[EAM (force field)] orthorhombic ZrCuAl [No. 74]: unit cell volume = 197.1 Å³, number of formula units Z = 4
[WC] AgAl5 [P2/m]: volume of the unit cell = 98.12 Å³, number of formula units Z = 1, volume per atom = 16.35 Å³
[PET-MAD-S 1.6 (machine-learned potential)] rhombohedral GaInAsN [No. 160]: cell volume V (hexagonal axes, 12 atoms) = 228.3 Å³, volume per atom = 19.03 Å³
[optPBE-vdW] tetragonal ScZnIn2 [No. 123]: cell volume = 84.28 Å³, number of atoms in the cell = 4